Calculated properties

At the DFT-r2SCAN level, Zn₃Mg₆La₂ (P6̄2m, #189) shows an interband imaginary permittivity ε″ at 3 eV of 8.3 and an interband imaginary permittivity ε″ at 5 eV of 3.1. According to DFT-r2SCAN, Sn₃CuBa (I4mm, #107) has an interband imaginary permittivity ε″ at 0.5 eV of 42, an interband imaginary permittivity ε″ at 0.75 eV of 52, an interband imaginary permittivity ε″ at 1 eV of 27, an interband imaginary permittivity ε″ at 1.25 eV of 23, an interband imaginary permittivity ε″ at 1.5 eV of 26 and an interband imaginary permittivity ε″ at 2 eV of 22. According to DFT-r2SCAN, La3MgAl8 (R3m) has an interband imaginary permittivity ε″ at 0.5 eV of 127, an interband imaginary permittivity ε″ at 0.75 eV of 72, an interband imaginary permittivity ε″ at 1 eV of 55, an interband imaginary permittivity ε″ at 1.25 eV of 38, an interband imaginary permittivity ε″ at 1.5 eV of 38 and an interband imaginary permittivity ε″ at 2 eV of 31.